{"compound": "CaMg2Ag2Sn2", "space_group": "R-3m", "method": "r2SCAN", "real part of the dielectric function at 633 nm": 8.7, "imaginary part of the dielectric constant at a wavelength of 633 nm": 21}
{"compound": "WMo2", "space_group": "P-1", "method": "r2SCAN", "real part of the dielectric function at 633 nm": 4.6, "imaginary part of the dielectric constant at a wavelength of 633 nm": 31}
{"compound": "BiCa2Ba2SbN", "space_group": "I4mm", "method": "r²SCAN+rVV10", "real part of the dielectric function at 633 nm": 6.0, "imaginary part of the dielectric constant at a wavelength of 633 nm": 1.2}
{"compound": "ZnAuCa2N", "space_group": "P2_1/m", "method": "r2SCAN", "real part of the dielectric function at 633 nm": 2.4, "imaginary part of the dielectric constant at a wavelength of 633 nm": 6.0}
{"compound": "Al2Ag9Ba3", "space_group": "Immm", "method": "r2SCAN", "real part of the dielectric function at 633 nm": -8.2, "imaginary part of the dielectric constant at a wavelength of 633 nm": 12}
{"compound": "Zr7PS12", "space_group": "R-3", "method": "r2SCAN", "real part of the dielectric function at 633 nm": 12, "imaginary part of the dielectric constant at a wavelength of 633 nm": 5.0}
{"compound": "Ga2NiCo", "space_group": "Cmcm", "method": "r2SCAN", "real part of the dielectric function at 633 nm": 0.76, "imaginary part of the dielectric constant at a wavelength of 633 nm": 11}
{"compound": "Cu4Pt3Pd2", "space_group": "C2/m", "method": "r2SCAN", "real part of the dielectric function at 633 nm": -13, "imaginary part of the dielectric constant at a wavelength of 633 nm": 22}